{"compound": "La₅Pt₃", "space_group": "P6₃/mcm", "method": "DFT (r2SCAN)", "energy above hull [meV/atom]": 33, "cohesive energy [eV/atom]": 5.56, "states at Fermi level [per eV per atom]": 0.87, "unenhanced Sommerfeld coefficient [mJ/(mol K²)]": 16.40, "density [g/cm³]": 9.49, "formation energy with spin-orbit coupling [eV/atom]": -0.955}
{"compound": "CuPt₄Se₈", "space_group": "F4̄3m", "method": "DFT (r2SCAN)", "energy above hull [meV/atom]": 22, "cohesive energy [eV/atom]": 4.01, "states at Fermi level [per eV per atom]": 0.39, "unenhanced Sommerfeld coefficient [mJ/(mol K²)]": 12.0, "density [g/cm³]": 8.58, "formation energy with spin-orbit coupling [eV/atom]": -0.395}
{"compound": "Ba2MgAg3", "space_group": "Fmmm", "method": "DFT (r2SCAN)", "energy above hull [meV/atom]": 51, "cohesive energy [eV/atom]": 2.60, "states at Fermi level [per eV per atom]": 0.69, "unenhanced Sommerfeld coefficient [mJ/(mol K²)]": 9.78, "density [g/cm³]": 5.50}
{"compound": "TbFe₄Al₈", "space_group": "I4/mmm", "method": "DFT (r2SCAN)", "energy above hull [meV/atom]": 0.0, "states at Fermi level [per eV per atom]": 0.48, "unenhanced Sommerfeld coefficient [mJ/(mol K²)]": 14.7, "density [g/cm³]": 5.23, "net moment without 4f moments [μB per formula unit]": 7.07}
{"compound": "Sr₂Cu", "space_group": "C2/m", "method": "r2SCAN+rVV10", "energy above hull [meV/atom]": 11, "cohesive energy [eV/atom]": 2.70, "states at Fermi level [per eV per atom]": 0.64, "unenhanced Sommerfeld coefficient [mJ/(mol K²)]": 4.53, "density [g/cm³]": 3.49}
{"compound": "MgRh₂Al₂", "space_group": "P4/mbm", "method": "DFT (r2SCAN)", "energy above hull [meV/atom]": 76, "cohesive energy [eV/atom]": 4.81, "states at Fermi level [per eV per atom]": 0.28, "unenhanced Sommerfeld coefficient [mJ/(mol K²)]": 3.30, "density [g/cm³]": 6.34}
{"compound": "SrNiZn₂Ga", "space_group": "P4/mmm", "method": "DFT (r2SCAN)", "energy above hull [meV/atom]": 92, "cohesive energy [eV/atom]": 2.72, "states at Fermi level [per eV per atom]": 0.59, "unenhanced Sommerfeld coefficient [mJ/(mol K²)]": 6.95, "density [g/cm³]": 5.80}
{"compound": "BiCoRuO₆", "space_group": "P312", "method": "r2SCAN+U", "energy above hull [meV/atom]": 9, "states at Fermi level [per eV per atom]": 0.22, "unenhanced Sommerfeld coefficient [mJ/(mol K²)]": 4.68, "density [g/cm³]": 7.39, "formation energy with spin-orbit coupling [eV/atom]": -1.136}